Calculated properties

Q: What does GGA-PBEsol give for Mg₂PbS₃ (P-3m1, No. 164) ((0001) biaxial strain, ε = +1%)?
A: The lowest optical-branch frequency at the BZ center (negative for an imaginary mode) is 71.22 cm⁻¹, the directionally averaged lattice thermal conductivity κ_L at 300 K is 2.273 W m⁻¹ K⁻¹, the lattice thermal conductivity perpendicular to the c axis at 300 K is 2.365 W m⁻¹ K⁻¹, the c-axis lattice thermal conductivity at 300 K is 2.090 W m⁻¹ K⁻¹ and the mean phonon thermal conductivity κ_ph at 300 K, excluding phonon-isotope scattering is 2.288 W m⁻¹ K⁻¹.